Computed values

We ran HSE on N on Se's site in Cd4Te3Se [P-43m] and found that its transition level above valence band (0/-1) is 0.08 eV and its transition level below conduction band (0/-1) is 1.36 eV.